Formula	Symmetry	Theory	Result
YbRuGe	P4/nmm, No. 129	DFT (r2SCAN)	cell volume 118.8 Å³; number of atoms in the cell 6
Cd2V2O7	Fd-3m, No. 227	PET-OMat-S+D3(BJ) (machine-learned potential)	cell volume 1008 Å³; number of formula units Z 8
La2Ni4AlSi3	P-4m2	DFT (r2SCAN)	cell volume (Z = 1) 163.8 Å³; volume per atom 16.38 Å³
TiCuGe	Pnma	r2SCAN+rVV10	cell volume 170.9 Å³; number of formula units Z 4